orthorhombic Ca2Co3Ir2B4 in Fmmm, no. 69 by r²SCAN => shear modulus μ 112 GPa, Young's modulus (Y) 276 GPa, Poisson ratio (ν) 0.23, volumetric mass density 8.51 g/cm^3, bulk modulus −V(∂P/∂V) 169 GPa, universal anisotropy index A^U 0.16
orthorhombic K2[B(OH)3](C2O4) in Pnma, no. 62 by r2SCAN+rVV10 => shear modulus μ 9.1 GPa, Young's modulus (Y) 25.1 GPa, Poisson ratio (ν) 0.38, volumetric mass density 2.16 g/cm^3, bulk modulus −V(∂P/∂V) 26.8 GPa, universal anisotropy index A^U 20
tetragonal YCo4Ge6 in I-42m, no. 121 by r²SCAN => shear modulus μ 67 GPa, Young's modulus (Y) 175 GPa
IrSF in R3m by r2SCAN+rVV10 => shear modulus μ 31.4 GPa, Young's modulus (Y) 80.4 GPa, Poisson ratio (ν) 0.28, volumetric mass density 8.55 g/cm^3, bulk modulus −V(∂P/∂V) 43.5 GPa, universal anisotropy index A^U 5.1
TaNbSe in P4/nmm by r2SCAN+rVV10 => shear modulus μ 53.3 GPa, Young's modulus (Y) 132 GPa, Poisson ratio (ν) 0.24, volumetric mass density 10.4 g/cm^3, bulk modulus −V(∂P/∂V) 65.2 GPa, universal anisotropy index A^U 2.8
orthorhombic Ca2AgN in Cmcm, no. 63 by GGA-PBEsol => shear modulus μ 33 GPa, Young's modulus (Y) 83 GPa
Ba3SrGe2O8 in P-3m1 by r²SCAN => shear modulus μ 28.2 GPa, Young's modulus (Y) 75.1 GPa, Poisson ratio (ν) 0.33, volumetric mass density 5.41 g/cm^3, bulk modulus −V(∂P/∂V) 74.1 GPa, universal anisotropy index A^U 2.9
orthorhombic Ba4BiSbO in Cmcm, no. 63 by r2SCAN+rVV10 => shear modulus μ 21.8 GPa, Young's modulus (Y) 54.6 GPa, Poisson ratio (ν) 0.25, volumetric mass density 5.83 g/cm^3, bulk modulus −V(∂P/∂V) 36.5 GPa, universal anisotropy index A^U 0.17
trigonal TlBa2IrTa2O9 in P-3m1, no. 164 by r²SCAN => shear modulus μ 105 GPa, Young's modulus (Y) 266 GPa
Mn3GaC in Pm-3m by r²SCAN => shear modulus μ 70 GPa, Young's modulus (Y) 174 GPa
monoclinic AgCdGaTe3 in Cm, no. 8 by r2SCAN+rVV10 => shear modulus μ 15 GPa, Young's modulus (Y) 40 GPa
Cu2WTe4 in P-42m by r2SCAN+rVV10 => shear modulus μ 15.7 GPa, Young's modulus (Y) 38.9 GPa, Poisson ratio (ν) 0.24, volumetric mass density 6.88 g/cm^3, bulk modulus −V(∂P/∂V) 23.0 GPa, universal anisotropy index A^U 1.2
tetragonal La2RuAu3Al4 in P-4m2, no. 115 by r²SCAN => shear modulus μ 50.5 GPa, Young's modulus (Y) 131 GPa, Poisson ratio (ν) 0.30, volumetric mass density 8.88 g/cm^3, bulk modulus −V(∂P/∂V) 109 GPa, universal anisotropy index A^U 0.11
tetragonal La2Co4InGe3 in P-4m2, no. 115 by r²SCAN => shear modulus μ 51.5 GPa, Young's modulus (Y) 129 GPa, Poisson ratio (ν) 0.25, volumetric mass density 7.64 g/cm^3, bulk modulus −V(∂P/∂V) 86.8 GPa, universal anisotropy index A^U 0.40
tetragonal MnFe2CuN in P4/mmm, no. 123 by r²SCAN => shear modulus μ 57.4 GPa, Young's modulus (Y) 155 GPa, Poisson ratio (ν) 0.35, volumetric mass density 7.20 g/cm^3, bulk modulus −V(∂P/∂V) 174 GPa, universal anisotropy index A^U 2.3
CaAsPO6 in P-6c2 by r²SCAN => shear modulus μ 76 GPa, Young's modulus (Y) 194 GPa
triclinic BiZrO4 in P-1, no. 2 by r²SCAN => shear modulus μ 42.7 GPa, Young's modulus (Y) 114 GPa, Poisson ratio (ν) 0.34, volumetric mass density 7.60 g/cm^3, bulk modulus −V(∂P/∂V) 93.9 GPa, universal anisotropy index A^U 6.7
alpha-MnMoO4-type chromium vanadate by r2SCAN+U+rVV10 => shear modulus μ 62 GPa, Young's modulus (Y) 166 GPa
Ca2CuGe2 in C2/m by r2SCAN+rVV10 => shear modulus μ 46 GPa, Young's modulus (Y) 112 GPa
La2ScPd3Sn4 in P-4m2 by r²SCAN => shear modulus μ 27.2 GPa, Young's modulus (Y) 74.1 GPa, Poisson ratio (ν) 0.36, volumetric mass density 7.82 g/cm^3, bulk modulus −V(∂P/∂V) 88.5 GPa, universal anisotropy index A^U 0.33
hexagonal VFeB4 in P6/mmm, no. 191 by r²SCAN => shear modulus μ 164 GPa, Young's modulus (Y) 398 GPa, Poisson ratio (ν) 0.21, volumetric mass density 5.41 g/cm^3, bulk modulus −V(∂P/∂V) 208 GPa, universal anisotropy index A^U 1.0
Sr2B5O9(OH)·H2O in P1 by r²SCAN => shear modulus μ 44.8 GPa, Young's modulus (Y) 112 GPa, Poisson ratio (ν) 0.25, volumetric mass density 3.23 g/cm^3, bulk modulus −V(∂P/∂V) 70.3 GPa, universal anisotropy index A^U 1.4
trigonal La3P2 in P-3m1, no. 164 by r2SCAN+rVV10 => shear modulus μ 20.2 GPa, Young's modulus (Y) 52.8 GPa, Poisson ratio (ν) 0.31, volumetric mass density 5.00 g/cm^3, bulk modulus −V(∂P/∂V) 44.9 GPa, universal anisotropy index A^U 0.66
rhombohedral Sr3Pt7Au2 in R-3m, no. 166 by r²SCAN => shear modulus μ 52.4 GPa, Young's modulus (Y) 140 GPa, Poisson ratio (ν) 0.33, volumetric mass density 14.2 g/cm^3, bulk modulus −V(∂P/∂V) 138 GPa, universal anisotropy index A^U 0.26